Pd9Al2Cd [P-3m1, no. 164], constrained to the Pd9CdIn2 lattice by MS-B86bl → near-Fermi-level density of states (DOS, window half-width ≈ 0.4 eV) 0.838 states/eV per atom
MgLaPd2Ga [I-4m2, no. 119], Ca dopant on a La site (Ca_La), 1 out of 5 by r²SCAN+SOC → near-Fermi-level density of states (DOS, window half-width ≈ 0.4 eV) 0.521 states/eV per atom